Q: What does r²SCAN give for CaIn2SnO6 in No. 146?
A: The shear elastic modulus is 65.2 GPa, the Young's modulus E is 172 GPa, the negative ratio of transverse to axial strain is 0.32, the density is 6.18 g/cc, the bulk modulus of elasticity is 156 GPa and the universal anisotropy factor AU is 0.18.

Task: estimate the r²SCAN+U result for Li2FeBr4 in No. 65.
Answer: formation energy from the elements -1.35 eV atom⁻¹

Task: estimate the r²SCAN+rVV10 result for Sr3SeS2 in P-3m1.
Answer: electric field gradient Vzz at Se 1.64 ×10²¹ V/m², ηQ(Se) 0.00, electric field gradient Vzz at S -0.33 ×10²¹ V/m², ηQ(S) 0.00, unsigned quadrupole coupling constant (QCC) of S 0.556 MHz and highest-frequency S NQR line 0.278 MHz

Q: What does r²SCAN give for CsFeAlH6 in No. 149?
A: The E_hull is 0.0 meV/atom, the cohesive energy Ec is 2.77 eV atom⁻¹ and the density is 3.49 g/cc.

Q: What does HSE give for Mg2HgZn5Se8 in No. 156?
A: The calculated smallest valence-to-conduction band gap at the same k-point is 1.507 eV.

Task: estimate the r²SCAN result for Gd2ZnPo2O6(SO4)2 in P-1.
Answer: effective mass of electrons at an angle of 19° to [11−1] 42 mₑ

Q: What does r²SCAN give for WNi2Pd5 in No. 55?
A: The net magnetic moment μ is 0.00 Bohr magnetons per atom.

Q: What does r²SCAN+rVV10 give for a Mo2C(101)/tetragonal HfO2(101) junction (remark: this method failed a lab check: work of separation)?
A: The work of separation per unit area is 1.88 J/m2.

Task: estimate the r²SCAN result for Gd3CuO6 in No. 2.
Answer: hole effective mass along the b axis 0.83 mₑ, effective mass of holes at 3° to the bc-plane normal 12 mₑ and hole effective mass mh* at 3° from [001] 20 mₑ

Q: What does HSE give for a Mg antisite on the Sn site in Ag2MgSnS4 in No. 82?
A: The (+/0) donor level above the valence band is 0.31 eV, the donor ionization energy (+/0) is 1.62 eV, the acceptor ionization energy (0/-) is 0.47 eV, the (0/-) acceptor level below the conduction band is 1.46 eV, the (-/2-) double acceptor level above the valence band is 0.88 eV and the (-/2-) double acceptor level below the conduction band is 1.05 eV.

Q: What does LAK give for Ti2InAl in No. 123?
A: The average DOS within approximately ±0.2 eV of the Fermi level is 0.756 states/eV per atom and the average electron speed at the Fermi level is 3.364 10⁵ m/s.

Experiment gives SnS2 (P-3m1) a density of 4.5 g/cm³ (hexagonal) and a cohesive energy of 3.49 eV per atom (heats of formation).
Task: estimate the r²SCAN+rVV10 result for 2H-stannic sulfide.
Answer: density 4.39 g/cc, decomposition energy ΔEd (compound minus competing phases) -86 meV/atom and cohesive energy Ec 3.73 eV atom⁻¹

Task: estimate the r²SCAN result for EuScSi2O7 in No. 5.
Answer: E_hull 8 meV/atom, cohesive energy Ec 6.52 eV atom⁻¹ and density 4.45 g/cc

Task: estimate the r²SCAN+rVV10 result for Ge2TeSe in No. 160.
Answer: elastic stiffness C11 77.4 GPa, elastic stiffness C12 31.0 GPa, elastic stiffness C13 17.8 GPa, elastic stiffness C33 28.9 GPa, elastic stiffness C44 11.5 GPa and elastic stiffness C14 -3.4 GPa

Task: estimate the r²SCAN result for Ni4PdPt in P4/mmm.
Answer: min(E_non-FM) − EFM 10 meV per magnetic atom

Q: What does r²SCAN give for rock-salt gallium mononitride in No. 225?
A: The hydrogenic donor binding energy is 1.4 meV, the orbit radius of a donor electron in the hydrogenic model is 95.5 Å and the static relative permittivity εr screening a point charge is 52.5.

Q: What does r²SCAN give for LaRh3Cu2 in No. 191?
A: The optical absorption per unit volume of a small spherical particle in water between 400 and 700 nm is 16 μm²/μm³ and the optical absorption per unit volume of a small spherical particle in water between 700 and 1350 nm is 3.4 μm²/μm³.

Task: estimate the r²SCAN result for Sc3Ni7Al2 in R-3m.
Answer: bare plasma frequency ωpl 3.53 eV, rms band velocity at the Fermi level 2.92 ×10⁵ m/s, ρ·λ 12.3 ×10⁻¹⁶ Ω m², smallest principal plasma frequency 2.65 eV, highest plasma frequency ωp in any direction 4.83 eV and ρ × λ (best axis) 7.05 ×10⁻¹⁶ Ω m²

Task: estimate the MS-PBEl result for CaMn2SnO6 in No. 146.
Answer: largest atomic spin magnetic moment 4.326 μ_B

Task: estimate the r²SCAN result for CaAu2SnGe in No. 129.
Answer: perceptual lightness L* 72, a* (CIELAB colour) 0.00, CIELAB b* -7 and CIELAB chroma 7

Task: estimate the r²SCAN+rVV10 result for a neutral Cd vacancy in HgCdSe2 in Pmn21 (Cd-rich).
Answer: energy of formation 3.01 eV

Task: estimate the r²SCAN result for Cu4Ni2Sn3Sb3 in No. 155.
Answer: lowest optical-branch frequency at the BZ center (negative for an imaginary mode) 77.93 cm^-1

Q: What does r²SCAN give for Gd-155 Moessbauer spectrometry of GdTc4Ge2 in No. 65?
A: The gadolinium isomer shift δIS (rel. to source in SmPd3 matrix) is 0.58 mm/s, the eQV_zz(Gd) is -3.72 mm/s, the electric field gradient Vzz at Gd is -8.45 ×10²¹ V/m² and the ηQ(Gd) is 0.15.

Task: estimate the DD-RSH-CAM result for a F-on-S substitution in YPSe3S in No. 2.
Answer: (+/0) donor level above the valence band 1.00 eV, donor ionization energy (+/0) 1.59 eV, acceptor ionization energy (0/-) 1.41 eV and (0/-) acceptor level below the conduction band 1.19 eV

Task: estimate the r²SCAN result for the (11-20) surface of Ru2Rh2Co3 in No. 160 (5.2 Å thick) (remark: doubtful).
Answer: surface energy σ 2.50 J/m2

Task: estimate the r²SCAN result for BaCa2Ag2Sn2 in No. 166.
Answer: average Ba Bader charge 1.32 e, average Ca Bader charge 1.32 e, average Ag Bader charge -0.67 e and average Sn Bader charge -1.32 e

Q: What does HSE give for the vacancy–O complex (V(In)–O(P)) in indium monophosphide (InP) (remark: O_P–v_In can rearrange into a lower defect; v_In(0) can rearrange into a lower defect; the host may rearrange around v_In(0); v_In can rearrange into a lower defect)?
A: The pairing energy (neutral defects, positive if bound) is 2.01 eV.

Task: estimate the r²SCAN+U result for MgMn5O8 in No. 119.
Answer: vibrational Helmholtz free energy at 50 K 69 meV/atom, vibrational Helmholtz free energy at 100 K 68 meV/atom, vibrational Helmholtz free energy at 200 K 60 meV/atom, vibrational Helmholtz free energy at 298 K 46 meV/atom, vibrational Helmholtz free energy at 600 K -33 meV/atom and vibrational Helmholtz free energy at 1000 K -194 meV/atom

Task: estimate the r²SCAN result for Hf4IrPd in No. 124.
Answer: ħω_p (intraband, unscreened) 2.19 eV, smallest eigenvalue of the unscreened plasma frequency tensor 2.02 eV, energy of the lowest-lying plasmon 15.44 eV, plasmonic FOM (−Re ε/Im ε) at 633 nm 0.25, solar absorptance at zero transmittance 39 % and visible transmittance T_vis at a film thickness of 10 nm 26 %

Task: estimate the r²SCAN result for Y2FeRu5B2 in No. 127.
Answer: unsigned quadrupole coupling constant (QCC) of B 0.106 MHz and highest-frequency B NQR line 0.054 MHz

Q: What does r²SCAN give for BaCu2SiSeS3 in No. 1?
A: The electron effective mass in a direction tilted 18 degrees from the a axis is 0.36 mₑ, the effective electron mass at 15° to the b* axis is 0.41 mₑ and the electron effective mass at 22° from the normal to the ab plane is 0.50 mₑ.

Q: What does r²SCAN give for Ca2LaAu2 in No. 59?
A: The ρλ figure of merit along the worst transport axis is 41.7 ×10⁻¹⁶ Ω m².